Simulation summary

Compound, Symmetry, Case, Method, Defect emission linewidth (FWHM) at T = 300 K [eV], Huang-Rhys factor of the defect
wolframite-type ScTaO₄, #13, substitutional Sb on the O site (SbO), "the study of a defect (r2SCAN, along one configuration coordinate)", 0.58, 13.7
Al2PI2Br, I-42d, Te on I's site, "the study of a defect (r2SCAN, along one configuration coordinate)", 0.37, 14.3
Bi₂₄V₂O₄₁, #16, substitutional Co on the Bi site (Co(Bi)), "the study of a defect (r2SCAN, along one configuration coordinate)", 0.69, 40.4
orthorhombic Bi₂Se₃, -, substitutional Cu on the Bi site (CuBi), "the study of a defect (r2SCAN+rVV10, along one configuration coordinate)", 0.23, 12.4
MgF2, Pa-3, Tl on Mg's site, "the study of a defect (r2SCAN, along one configuration coordinate)", 0.84, 33.8